Computed values

compound, symmetry, functional, remark, magnetic moment [μB per formula unit]
Mg8Hg4Ti8O11, R-3m, r²SCAN, -, 0.00
Al2Fe, Fd-3m, r²SCAN, -, 0.00
2H-LiNbS2, P6_3/mmc, r2SCAN+D4, -, 0.00
MnSi, P21/c, r²SCAN, the magnetic order is undecided, 1.93